Simulation summary

We ran PBEsol+DMFT on TaPd2Al (P63/mmc) and found that its electronic heat capacity coefficient γ is 7.528 mJ/(mol K²).